Calculated properties

Within MACE-MPA-0 (machine-learned potential), chalcopyrite silver aluminum selenide is found to have a conventional cell volume (Z = 4) of 406.3 Å³. WVN2 in Imm2, orthorhombic was studied in PBEsol, where its conventional cell volume equals 73.96 Å³ and its number of atoms in the cell equals 8.